Bi1 I2 La2 (R3̄m); r²SCAN+rVV10; energy of exfoliation 12.0 meV/Å^2
CaV2O5 (Pmmn); r2SCAN meta-GGA; atomic volume 12.4 Å^3/atom
Hf1 Rh1 Sn1 (P6̄2m); r2SCAN meta-GGA; atomic volume 18.6 Å^3/atom
La1 Nb1 Si1 (P4/nmm); r2SCAN meta-GGA; magnetic moment per atom 0.21 μB per atom
La2 Ni1 O6 V1 (P6₃/mmc); r²SCAN+rVV10; mass per unit volume 6.52 g cm⁻³; cohesive energy per atom 6.16 eV/atom
NbMoCl6 (C2); r²SCAN+U; E_f -1.36 eV/atom
MgHgZn2S4 (P3m1), P3m1 order with 30% unlike pairs; SevenNet-l3i5 (machine-learned potential); energy relative to the P3m1 ordering with 20% unlike pairs -2.442 meV atom⁻¹
B1 Li1 Mg1 O3 (P2₁3); r2SCAN meta-GGA; mass per unit volume 2.43 g cm⁻³; cohesive energy per atom 5.64 eV/atom